Computed values

ordered Al0.5Ga0.5As (space group No. 115) | HSE06 hybrid DFT | calculated bandgap including spin-orbit coupling: 1.77 eV
K2CeSbSe4 (space group No. 10) | r2SCAN+rVV10 | mean K Bader volume: 21.6 Å3 | mean Ce Bader volume: 21.4 Å3 | mean Sb Bader volume: 22.9 Å3 | mean Se Bader volume: 38.1 Å3